Computed values

[r²SCAN + spin-orbit coupling] Te2Se (No. 186) (remark: The undoped crystal's own electrons and holes change the coefficient by 10 μV/K or more up to 10¹⁹ per cm³ at 600 K and up to 10²⁰ at 900 K, and the second set's often at heavier doping and lower temperature too. Those values, of which some even have their sign reversed, hang on the gap, and on giving electrons and holes the same relaxation time. r2SCAN usually makes a gap too narrow. HSE06 gives these bands a gap of 0.41 eV): undoped conductivity over relaxation time (a, 300 K) = 0.0070 ×10¹⁸ per Ω m s, undoped conductivity over relaxation time (a, 600 K) = 0.44 ×10¹⁸ per Ω m s, undoped conductivity over relaxation time (a, 900 K) = 2.2 ×10¹⁸ per Ω m s, undoped conductivity over relaxation time (c, 300 K) = 0.0043 ×10¹⁸ per Ω m s, undoped conductivity over relaxation time (c, 600 K) = 0.23 ×10¹⁸ per Ω m s, undoped conductivity over relaxation time (c, 900 K) = 1.2 ×10¹⁸ per Ω m s
[HSE06 + spin-orbit coupling] Zr2Pd2InSb (No. 122): undoped conductivity over relaxation time (300 K) = 1.5e-05 ×10¹⁸ per Ω m s, undoped conductivity over relaxation time (600 K) = 0.023 ×10¹⁸ per Ω m s, undoped conductivity over relaxation time (900 K) = 0.35 ×10¹⁸ per Ω m s
[r²SCAN + spin-orbit coupling] GeSi3 (No. 115) (remark: The undoped crystal's own electrons and holes change the coefficient by 10 μV/K or more up to 10¹⁸ per cm³ at 600 K and up to 10¹⁹ at 900 K, and the second set's often at heavier doping and lower temperature too. Those values hang on the gap, and on giving electrons and holes the same relaxation time. r2SCAN usually makes a gap too narrow. HSE06 gives these bands a gap of 0.89 eV): undoped conductivity over relaxation time (a, 300 K) = 4.1e-05 ×10¹⁸ per Ω m s, undoped conductivity over relaxation time (a, 600 K) = 0.024 ×10¹⁸ per Ω m s, undoped conductivity over relaxation time (a, 900 K) = 0.30 ×10¹⁸ per Ω m s, undoped conductivity over relaxation time (c, 300 K) = 6.1e-05 ×10¹⁸ per Ω m s, undoped conductivity over relaxation time (c, 600 K) = 0.033 ×10¹⁸ per Ω m s, undoped conductivity over relaxation time (c, 900 K) = 0.38 ×10¹⁸ per Ω m s
[r²SCAN + spin-orbit coupling] stannite Cu2ZnSiS4 (No. 121): undoped conductivity over relaxation time (a, 900 K) = 0.00030 ×10¹⁸ per Ω m s, undoped conductivity over relaxation time (c, 900 K) = 0.00022 ×10¹⁸ per Ω m s
[r²SCAN + spin-orbit coupling] SrTeS2 (No. 15) (remark: The undoped crystal's own electrons and holes change the coefficient by 10 μV/K or more up to 10¹⁹ per cm³ at 900 K, and the second set's often at heavier doping and lower temperature too. Those values, of which some even have their sign reversed, hang on the gap, and on giving electrons and holes the same relaxation time. r2SCAN usually makes a gap too narrow. HSE06 gives these bands a gap of 1.45 eV): undoped conductivity over relaxation time (600 K) = 0.0022 ×10¹⁸ per Ω m s, undoped conductivity over relaxation time (900 K) = 0.074 ×10¹⁸ per Ω m s